formula  symmetry  method  total magnetic moment per formula unit [μB]
Rh₂MnS₄  Fd3̄m  AM05  0.00